Simulation summary

We ran r2SCAN+rVV10 on Fr2AuBr (space group No. 166) and found that its number of 5d electrons per gold atom in filled states is 10, its VBM-referenced center of mass of the occupied Au 5d partial DOS is -1.20 eV, its number of 4p electrons per bromine atom in filled states is 5.8 and its VBM-referenced center of mass of the occupied Br 4p partial DOS is -1.45 eV.
When a (101)-oriented MgGaVO4 surface (space group No. 74) (terminated by a half-occupied layer of O, with MgV2 beneath, from the bulk band edges) is calculated with r2SCAN+U, the E_vac − E_CBM is 4.35 eV.
When Zr5Co19P12 (space group P-62m) is calculated with r2SCAN meta-GGA, the number of 4d electrons per zirconium atom in filled states is 3.2, the Zr 4d-band center vs. EF (occupied states) is -3.15 eV, the number of 3d electrons per cobalt atom in filled states is 7.9, the Co 3d-band center vs. EF (occupied states) is -2.36 eV, the number of 3p electrons per phosphorus atom in filled states is 3.7 and the P 3p-band center vs. EF (occupied states) is -5.57 eV.
We ran r2SCAN meta-GGA on Mn5Ge (space group No. 65) and found that its G is 50 GPa and its tensile modulus is 123 GPa.
When NaZnRhF6 (space group No. 163) is calculated with r2SCAN meta-GGA, the number of 3d electrons per zinc atom in filled states is 10, the VBM-referenced center of mass of the occupied Zn 3d partial DOS is -4.44 eV, the number of 4d electrons per rhodium atom in filled states is 7.1, the VBM-referenced center of mass of the occupied Rh 4d partial DOS is -1.74 eV, the number of 2p electrons per fluorine atom in filled states is 5.6 and the VBM-referenced center of mass of the occupied F 2p partial DOS is -4.30 eV.
When H(i) in ZnAu2F8 (space group No. 14) is calculated with r2SCAN with HSE06 band edges, the zero-phonon line for hole capture in charge state 0 is 2.05 eV, the relaxation energy E_rel (hole capture, initial charge 0) is 0.98 eV, the average phonon energy ⟨ħω⟩ for hole trapping at a defect of charge 0 is 44 meV, the Huang–Rhys factor (lower bound) for hole capture in the 0 charge state is 22.3, the classical nonradiative hole-trapping barrier (defect charge 0 before capture) is 0.29 eV and the photoluminescence peak energy for radiative recombination of a valence-band hole with the defect in charge state 0 is 1.07 eV.
When AgGaSi2AsP3 (space group No. 1) is calculated with r2SCAN meta-GGA, the formation energy per atom is -0.22 eV atom⁻¹.
We ran r2SCAN meta-GGA on Cs2TlZrOF5 (space group I4mm) and found that its principal EFG component Vzz at the Cs site is 3.80 ×10²¹ V/m², its ηQ(Cs) is 0.51, its magnitude of e²qQ/h at the Cs site is 0.315 MHz, its highest ν_NQR(Cs) is 0.066 MHz, its principal EFG component Vzz at the Tl site is -22.0 ×10²¹ V/m² and its ηQ(Tl) is 0.00.
We ran HSEsol on Sr2MnO3 (space group No. 71) and found that its mean atomic volume is 14.2 Å3/atom.
We ran r2SCAN meta-GGA on CaGa (space group No. 63) and found that its density ρ is 3.54 g/cm3, its E_hull (compound itself excluded from the hull) is -3 meV/atom, its cohesive energy (E_coh) is 3.00 eV atom⁻¹ and its DOS at the Fermi level is 0.44 per eV per atom.
We ran r2SCAN meta-GGA on a (100)-oriented Ta2Ge surface (space group No. 62) (Ta-terminated, with 2 Ge beneath) and found that its vacuum work function is 3.69 eV.
When rock-salt YN (space group Fm-3m) is calculated with HSE06 hybrid DFT, the formation energy per atom is -1.81 eV atom⁻¹. In experiments on it, the formation enthalpy is -71.5 kcal/mol (fcc, 298 K).
We ran r2SCAN+rVV10 on Fm-3m K2O(111) on Fd-3m Si(111) and found that its minimum distance across the interface d_min is 3.34 Å.
We ran HSE06+D3 on CO2 (space group No. 60) (2 GPa) and found that its lowest zone-centre optic mode frequency (negative when imaginary) is -31.51 cm^-1.
We ran r2SCAN meta-GGA on Sr2MgAg (space group No. 123) and found that its reflectance dip wavelength is 660 nm and its R at the reflectance dip is 41 %.
We ran HSE06 hybrid DFT on HgCr(SeO4)2 (space group No. 12) and found that its computed minimum direct energy gap is 1.50 eV and its computed Eg^SOC is 1.16 eV.
When Ag4CuCl5 (space group No. 160) ((0001) biaxial strain, ε∥ = +2.4%, ε⊥ = 0) is calculated with DFT (PBEsol), the computed direct gap Eg,dir is 0.244 eV.
When C26H20Mn2N4O12P2 (space group No. 2) is calculated with r2SCAN+rVV10, the formation energy per atom is -0.57 eV atom⁻¹.
We ran r2SCAN+rVV10 on Mg2HgCdSe4 (space group I-42m) and found that its electron DOS effective mass is 0.15 m_0, its electron effective density of states (Nc) at room temperature is 1.5e+18 per cm³, its energy separation to the next conduction band is 2.14 eV, its effective hole mass is 0.91 m_0, its hole DOS mass mdh is 1.8 m_0 and its VB effective density of states at room temperature is 5.9e+19 per cm³.
When mobile electrons in ZnGa2SeS3 (space group No. 1) is calculated with r2SCAN+SOC, the Seebeck coefficient (1e+18 cm⁻³ doping, 600 K) is -398 μV K⁻¹, the Seebeck coefficient (1e+19 cm⁻³ doping, 600 K) is -209 μV K⁻¹ and the Seebeck coefficient (1e+20 cm⁻³ doping, 600 K) is -79 μV K⁻¹.
We ran PET-OMat-S (machine-learned potential) on ZrNbV2Ge2 (space group No. 99) and found that its C44 is 88.78 GPa and its isotropic Poisson ratio (VRH) is 0.349.
We ran r2SCAN with HSE06 band edges on Ca(i) in grossite (CaAl4O7) (in the growth regime where the defect forms most readily) (remark: further charges may be stable) and found that its formation energy (charge +2, Fermi level at VBM) is -6.72 eV.
We ran r2SCAN meta-GGA on MnCo3Al4 (space group No. 123) and found that its elastic stiffness C11 is 226 GPa, its elastic stiffness C12 is 100 GPa, its elastic stiffness C13 is 92.3 GPa, its elastic stiffness C33 is 250 GPa, its elastic stiffness C44 is 148 GPa and its elastic stiffness C66 is 149 GPa.
When C13H14N2O (space group P-1) is calculated with r2SCAN+rVV10 shifted to the HSE06 gap, the computed E_onset − Eg is 0.11 eV, the energy at which direct absorption first reaches 10 per micrometre is 2.71 eV, the linear absorption coefficient (direct transitions, 589 nm) is 0.00 per μm and the maximum theoretical PV efficiency for a 0.5-micrometer-thick absorber (direct absorption only) is 8.3 %.
We ran r2SCAN+rVV10 on Cs3Ce3PaSe8 (space group No. 166) and found that its NN Pa–Se separation is 2.88 Å, its NN Ce–Se separation is 2.98 Å and its NN Cs–Se separation is 3.62 Å.
When the (Ge(Al) + F(O)) complex in alpha-Al2O3 (space group No. 167) is calculated with PBE0 (remark: some electrons of F_O–Ge_Al(-3) may be the host's own; some electrons of F_O–Ge_Al(-4) may be the host's own), the (4-/3-) thermodynamic transition level above the valence band edge is 7.80 eV.
When SrCu3Si2 (space group P6/mmm) is calculated with r2SCAN meta-GGA, the formation energy per atom is -0.15 eV atom⁻¹.
When Dy5Ge3C (space group P63/mcm) is calculated with r2SCAN meta-GGA, the density ρ is 8.62 g/cm3.
We ran r2SCAN meta-GGA on AlRhF6 (space group No. 148) and found that its average high-frequency dielectric constant is 2.688, its n∞ (orientational average) is 1.639 and its ne − no is 0.035.
We ran r2SCAN meta-GGA on Y2Co2Sn (space group No. 65) and found that its fractional change in magnetic moment per fractional change in volume is 0.88 and its K is 81.0 GPa.
When a BaCeO3(010)/InGaSb2(001) [zincblende (100)] junction is calculated with r2SCAN+rVV10, the interface separation energy is 1.01 J m⁻², the minimum distance across the interface d_min is 1.86 Å and the dipole potential step across the interface is -2.66 eV.
We ran HSE06 hybrid DFT on Ra3MnN3 (space group P63/m) and found that its computed band gap is 0.00 eV.